First-principles data

Formula & Space group & Theory & Volume of the conventional unit cell (hexagonal axes, Z = 3) [Å³] \\
\hline
Ti$_3$GaO$_6$ & R3, rhombohedral & MACE-MPA-0 (machine-learned potential) & 317.6 \\